Calculated properties

Cs2CdSnSe4 (I-42m) by r2SCAN+rVV10 -> E_above_hull 0.0 meV/atom, cohesive energy 3.17 eV atom⁻¹, crystal density 5.15 g cm⁻³, ΔHf (incl. SOC) -1.021 eV atom⁻¹
EuHf(SO4)3 (R3c) by r2SCAN meta-GGA -> E_above_hull 18 meV/atom, cohesive energy 5.18 eV atom⁻¹, crystal density 3.69 g cm⁻³, ΔHf (incl. SOC) -2.146 eV atom⁻¹
GaAg2Ca8 (#12) by r2SCAN meta-GGA -> E_above_hull 46 meV/atom, cohesive energy 2.49 eV atom⁻¹, crystal density 2.86 g cm⁻³
La2SrO4 (#62) by r2SCAN meta-GGA -> E_above_hull 43 meV/atom, cohesive energy 6.44 eV atom⁻¹, crystal density 6.11 g cm⁻³
Ti3SeBr7 (#143) by r2SCAN+U+rVV10 -> E_above_hull 10 meV/atom, crystal density 4.37 g cm⁻³
Sn3K2Cl8 (#12) by r2SCAN+rVV10 -> E_above_hull 74 meV/atom, cohesive energy 3.25 eV atom⁻¹, crystal density 2.92 g cm⁻³, ΔHf (incl. SOC) -1.493 eV atom⁻¹
AgTeOF3 (#86) by r2SCAN meta-GGA -> E_above_hull 0.0 meV/atom, cohesive energy 3.40 eV atom⁻¹, crystal density 5.77 g cm⁻³, ΔHf (incl. SOC) -1.613 eV atom⁻¹
IrCdBa3O6 (#167) by r2SCAN meta-GGA -> E_above_hull 0.0 meV/atom, cohesive energy 5.01 eV atom⁻¹, crystal density 7.60 g cm⁻³, ΔHf (incl. SOC) -2.172 eV atom⁻¹
Sn2Tb2O7 (#227) by r2SCAN meta-GGA (remark: 4f levels left out) -> E_above_hull 0.0 meV/atom, crystal density 7.84 g cm⁻³, ΔHf (incl. SOC) -2.852 eV atom⁻¹
Li2S2O7 (#62) by r2SCAN meta-GGA -> E_above_hull 0.0 meV/atom, cohesive energy 4.40 eV atom⁻¹, crystal density 2.40 g cm⁻³
Tl3As2Br9 (#8) by r2SCAN+rVV10 -> E_above_hull 0.0 meV/atom, cohesive energy 2.58 eV atom⁻¹, crystal density 5.66 g cm⁻³, ΔHf (incl. SOC) -0.645 eV atom⁻¹
K2AgMgBr5 (Cmc21) by r2SCAN+rVV10 -> E_above_hull 31 meV/atom, cohesive energy 3.11 eV atom⁻¹, crystal density 3.88 g cm⁻³
Tl2Ag2PtO6 (C2/m) by r2SCAN meta-GGA -> E_above_hull 65 meV/atom, cohesive energy 3.55 eV atom⁻¹, crystal density 8.58 g cm⁻³, ΔHf (incl. SOC) -0.571 eV atom⁻¹
PuLiRbS3 (#63) by r2SCAN+rVV10 -> E_above_hull 0.0 meV/atom, cohesive energy 4.29 eV atom⁻¹, crystal density 4.81 g cm⁻³, ΔHf (incl. SOC) -1.733 eV atom⁻¹
In4Br3F (Pmn21) by r2SCAN+rVV10 -> E_above_hull 56 meV/atom, cohesive energy 2.96 eV atom⁻¹, crystal density 5.10 g cm⁻³
Ta3AgO8 (#72) by r2SCAN meta-GGA -> E_above_hull 10 meV/atom, cohesive energy 6.85 eV atom⁻¹, crystal density 9.70 g cm⁻³, ΔHf (incl. SOC) -2.726 eV atom⁻¹